First-principles data

Q: What does r2SCAN give for SrIrSn$_{2}$ (Cmcm)?
A: The per-atom electron population of the occupied Ir(5d) states is 8.3, the occupied Ir 5d band centre relative to E$_{F}$ is -2.57 eV, the per-atom electron population of the occupied Sn(5s) states is 1.5, the occupied Sn 5s band centre relative to E$_{F}$ is -7.60 eV, the per-atom electron population of the occupied Sn(5p) states is 2.9 and the occupied Sn 5p band centre relative to E$_{F}$ is -3.06 eV.

Task: estimate the r2SCAN result for HgZn$_{2}$O$_{3}$ (Fdd2).
Answer: per-atom electron population of the occupied Hg(5d) states 9.9, occupied Hg 5d band centre relative to E$_{F}$ -5.48 eV, per-atom electron population of the occupied Zn(3d) states 9.9, occupied Zn 3d band centre relative to E$_{F}$ -4.68 eV, per-atom electron population of the occupied O(2p) states 5.3 and occupied O 2p band centre relative to E$_{F}$ -2.99 eV

Task: estimate the r2SCAN+rVV10 result for La$_{2}$CoS (Cmcm).
Answer: per-atom electron population of the occupied S(3p) states 4.5 and occupied S 3p band centre relative to E$_{F}$ -4.59 eV

Q: What does r2SCAN+U give for K2Sr2NpO6 (C2/m)?
A: The per-atom electron population of the occupied O(2p) states is 4.9 and the centre of gravity of the occupied O 2p states with respect to the top of the valence band is -1.51 eV.

Task: estimate the r2SCAN+rVV10 result for C$_{4}$H$_{2}$O$_{4}$Pb (P2$_{1}$/c).
Answer: per-atom electron population of the occupied Pb(6s) states 1.9, centre of gravity of the occupied Pb 6s states with respect to the top of the valence band -5.02 eV, per-atom electron population of the occupied Pb(6p) states 0.9, centre of gravity of the occupied Pb 6p states with respect to the top of the valence band -3.49 eV, per-atom electron population of the occupied H(1s) states 0.7 and centre of gravity of the occupied H 1s states with respect to the top of the valence band -5.50 eV

Task: estimate the r2SCAN result for AgPoF$_{6}$ (Fm$\bar{3}$m).
Answer: per-atom electron population of the occupied Ag(4d) states 9.5, occupied Ag 4d band centre relative to E$_{F}$ -1.81 eV, per-atom electron population of the occupied Po(6p) states 1.2, occupied Po 6p band centre relative to E$_{F}$ -6.00 eV, per-atom electron population of the occupied F(2p) states 5.5 and occupied F 2p band centre relative to E$_{F}$ -3.77 eV

Task: estimate the r2SCAN result for Mg8Ir2Sn (Immm).
Answer: per-atom electron population of the occupied Ir(5d) states 8.8, occupied Ir 5d band centre relative to E$_{F}$ -2.12 eV, per-atom electron population of the occupied Sn(5s) states 1.8, occupied Sn 5s band centre relative to E$_{F}$ -7.66 eV, per-atom electron population of the occupied Sn(5p) states 4.4 and occupied Sn 5p band centre relative to E$_{F}$ -2.79 eV

Q: What does r2SCAN give for Hf4NbN5 (I4/m)?
A: The per-atom electron population of the occupied Hf(5d) states is 2.3, the occupied Hf 5d band centre relative to E$_{F}$ is -5.03 eV, the per-atom electron population of the occupied Nb(4d) states is 3.7, the occupied Nb 4d band centre relative to E$_{F}$ is -3.53 eV, the per-atom electron population of the occupied N(2p) states is 4.1 and the occupied N 2p band centre relative to E$_{F}$ is -5.96 eV.

Q: What does r2SCAN give for LiGdRhSb (F-43m)?
A: The per-atom electron population of the occupied Gd(5d) states is 2.5, the centre of gravity of the occupied Gd 5d states with respect to the top of the valence band is -2.26 eV, the per-atom electron population of the occupied Gd(4f) states is 7.1, the centre of gravity of the occupied Gd 4f states with respect to the top of the valence band is -4.87 eV, the per-atom electron population of the occupied Rh(4d) states is 8.5 and the centre of gravity of the occupied Rh 4d states with respect to the top of the valence band is -2.13 eV.

Task: estimate the r2SCAN+U result for Li$_{2}$CuF$_{4}$ (P4$_{1}$22).
Answer: per-atom electron population of the occupied Cu(3d) states 9.1, centre of gravity of the occupied Cu 3d states with respect to the top of the valence band -2.63 eV, per-atom electron population of the occupied F(2p) states 5.8 and centre of gravity of the occupied F 2p states with respect to the top of the valence band -2.78 eV

Task: estimate the r2SCAN result for Ga$_{27}$As$_{26}$N (P1).
Answer: per-atom electron population of the occupied Ga(4s) states 1.0, centre of gravity of the occupied Ga 4s states with respect to the top of the valence band -7.01 eV, per-atom electron population of the occupied Ga(4p) states 1.7, centre of gravity of the occupied Ga 4p states with respect to the top of the valence band -4.18 eV, per-atom electron population of the occupied As(4s) states 1.4 and centre of gravity of the occupied As 4s states with respect to the top of the valence band -11.00 eV

Task: estimate the r2SCAN result for La$_{5}$Ru$_{3}$Ga$_{2}$ (I2$_{1}$3).
Answer: per-atom electron population of the occupied La(5d) states 2.2, occupied La 5d band centre relative to E$_{F}$ -1.99 eV, per-atom electron population of the occupied La(4f) states 0.2, occupied La 4f band centre relative to E$_{F}$ -1.51 eV, per-atom electron population of the occupied Ru(4d) states 7.4 and occupied Ru 4d band centre relative to E$_{F}$ -2.00 eV

Task: estimate the r2SCAN result for CsAgF$_{3}$ (I4/mcm).
Answer: per-atom electron population of the occupied Cs(5p) states 5.9, centre of gravity of the occupied Cs 5p states with respect to the top of the valence band -6.40 eV, per-atom electron population of the occupied Ag(4d) states 9.3, centre of gravity of the occupied Ag 4d states with respect to the top of the valence band -2.97 eV, per-atom electron population of the occupied F(2p) states 5.7 and centre of gravity of the occupied F 2p states with respect to the top of the valence band -3.40 eV

Task: estimate the r2SCAN+rVV10 result for C$_{6}$H$_{2}$Cl$_{2}$INO$_{2}$ (Pnma).
Answer: per-atom electron population of the occupied N(2p) states 1.8, centre of gravity of the occupied N 2p states with respect to the top of the valence band -8.14 eV, per-atom electron population of the occupied I(5p) states 4.8, centre of gravity of the occupied I 5p states with respect to the top of the valence band -1.40 eV, per-atom electron population of the occupied Cl(3p) states 5.0 and centre of gravity of the occupied Cl 3p states with respect to the top of the valence band -3.14 eV

Q: What does r2SCAN give for YPt$_{2}$Sn$_{2}$ (P4/nmm)?
A: The per-atom electron population of the occupied Y(4d) states is 2.0, the occupied Y 4d band centre relative to E$_{F}$ is -2.37 eV, the per-atom electron population of the occupied Pt(5d) states is 9.1, the occupied Pt 5d band centre relative to E$_{F}$ is -3.72 eV, the per-atom electron population of the occupied Sn(5s) states is 1.4 and the occupied Sn 5s band centre relative to E$_{F}$ is -8.30 eV.

Q: What does r2SCAN give for Fr$_{2}$TlInF$_{6}$ (Fm$\bar{3}$m)?
A: The per-atom electron population of the occupied In(5p) states is 0.6, the centre of gravity of the occupied In 5p states with respect to the top of the valence band is -3.94 eV, the per-atom electron population of the occupied F(2p) states is 5.7 and the centre of gravity of the occupied F 2p states with respect to the top of the valence band is -2.61 eV.